compound, space group, functional, result
CsHAs2MoO9, P2_1/c, DFT-PBEsol, volume of the conventional unit cell (Z = 4) 938.3 Å³; volume per atom 16.75 Å³
NiNbSrAs2, I-4m2, DFT-r2SCAN, unit cell volume (Z = 2) 208.4 Å³
Al3RhLa2, R-3m, DFT-r2SCAN, volume of the conventional unit cell (hexagonal axes) 375.8 Å³; number of formula units Z 3
BaSe, R3m, DFT-r2SCAN, "volume of the conventional unit cell (hexagonal axes, Z = 6) 439.7 Å³"
H3SBr, R3m, rev-vdW-DF2, volume of the unit cell (hexagonal axes) 227.4 Å³; number of formula units Z 3
NbMoN, P31m, DFT-r2SCAN, cell volume (9 atoms) 115.6 Å³
BiYCa, I4/mmm, r2SCAN+rVV10, unit cell volume (Z = 4) 380.4 Å³
BiCa2As, P4/mmm, r2SCAN+SOC, cell volume 108.8 Å³; number of atoms in the cell 4; volume per atom 27.21 Å³
In2Ga2P3Sb, Cm, DFT-PBEsol, unit-cell volume 396.4 Å³; number of atoms in the cell 16; volume per atom 24.77 Å³
alpha-Zr, -, DFT-PBE, unit cell volume (2 atoms) 46.82 Å³; volume per atom 23.41 Å³
In3B5As8, Pm, DFT-r2SCAN, unit cell volume (Z = 1) 306.8 Å³
TlAgCo2Br6, C2/c, r2SCAN+U+rVV10, unit cell volume (40 atoms) 1165 Å³
cotunnite-type CaH2, Pnma, DFT-r2SCAN, unit cell volume (12 atoms) 142.1 Å³
Al2InP2Sb, I-4m2, DFT-HSE06, unit cell volume 298.8 Å³; number of atoms in the cell 12; volume per atom 24.90 Å³
Pd6Fe, C2/m, DFT-r2SCAN, volume of the conventional unit cell (14 atoms) 204.8 Å³; volume per atom 14.63 Å³
WO, Pm-3m, r2SCAN+rVV10, cell volume V 69.29 Å³; number of formula units Z 3; volume per atom 11.55 Å³